DFT results

Dy2S3 (Pnma) by r²SCAN -> formation energy from the elements -2.41 eV/atom
CaMgAsCl (R3̄m) by r²SCAN (remark: doubtful: it includes the strain energy of another functional's geometry) -> formation energy from the elements -1.71 eV/atom
MgPt4CuGa2 (R-3m) by r²SCAN -> formation energy from the elements -0.60 eV/atom
perovskite Ti₃AlC by r²SCAN -> formation energy from the elements -0.67 eV/atom
Ba₂IrGa₃ (P6₃/mmc) by r²SCAN -> formation energy from the elements -0.52 eV/atom
orthorhombic MnCoGe by GGA-PBEsol -> formation energy from the elements -0.22 eV/atom
GdMoO₄F (P2₁/c) by r²SCAN -> formation energy from the elements -3.03 eV/atom
Ca₄Pt₃ (R3̄m) by r²SCAN -> formation energy from the elements -0.90 eV/atom
PdNiAs (P-62m) by HSE -> formation energy from the elements -0.45 eV/atom
Sr₂Cu₃ZnSn₄ (P4̄m2) by r²SCAN -> formation energy from the elements -0.37 eV/atom
CuCoBr₄ (I4̄) by r2SCAN+U+rVV10 -> formation energy from the elements -0.47 eV/atom
Ce₂ThB₆C₃ (R3̄m) by r²SCAN -> formation energy from the elements -0.61 eV/atom
SrRh₂B₂ (I4/mmm) by r²SCAN -> formation energy from the elements -0.61 eV/atom
zirconium disulfide (ZrS₂) (R3̄m) by RPA@r2SCAN -> formation energy from the elements -1.82 eV/atom; vs experiment: ZrS2 (P-3m1): formation enthalpy = -135.3 kcal/mol, or -1.956 eV/atom (298 K)
VPtGa (P6₃/mmc) by PET-OMat-S (machine-learned potential) (remark: not the ground state) -> formation energy from the elements -0.48 eV/atom
Y₂Ga₇ (P3̄m1) by r²SCAN -> formation energy from the elements -0.49 eV/atom